Simulation summary

- SnSrS2 [Cm]: r²SCAN+rVV10 shifted to the HSE06 gap refractive index at 589 nm (at 43° from c) 3.39, refractive index at 589 nm (at 38° from a) 3.54, refractive index at 589 nm (along b) 3.95
- Li4TiS4 [I-42m]: r²SCAN shear modulus 15 GPa, Young's modulus 38 GPa
- MnCsN2 [Fd-3m]: r²SCAN bulk modulus 116 GPa
- β-Ga2O3 [C2/m], N on O's site next to interstitial H: r²SCAN (remark: N_O–H_i(+5) may not be converged) metastable transition level above valence band (+5/+4) -0.08 eV
- copper(II) molybdate-III: r²SCAN quadrupole coupling size (Mo) 6.01 MHz, highest NQR line (Mo) 1.77 MHz
- NbSrP [P4/nmm]: r²SCAN+rVV10 absorption of a small sphere in water (400 to 700 nm) 14 μm²/μm³, absorption of a small sphere in water (700 to 1350 nm) 9.1 μm²/μm³
- Al7Ag2Mg3 [R-3m]: r²SCAN plasma frequency 5.96 eV, rms Fermi velocity 8.99 ×10⁵ m/s, resistivity times mean free path 13.3 ×10⁻¹⁶ Ω m², lowest plasma frequency 3.74 eV, highest plasma frequency 6.80 eV, resistivity times mean free path along best axis 10.5 ×10⁻¹⁶ Ω m²
- ZnHgSeS [R3m]: r²SCAN with spin–orbit coupling (remark: The undoped crystal's own electrons and holes change the coefficient by 10 μV/K or more up to 10¹⁸ per cm³ at 600 K and up to 10¹⁹ at 900 K, and the second set's often at heavier doping and lower temperature too. Those values hang on the gap, and on giving electrons and holes the same relaxation time. r2SCAN usually makes a gap too narrow. HSE06 gives these bands a gap of 1.18 eV) undoped conductivity over relaxation time (600 K) 0.011 ×10¹⁸ per Ω m s, undoped conductivity over relaxation time (900 K) 0.15 ×10¹⁸ per Ω m s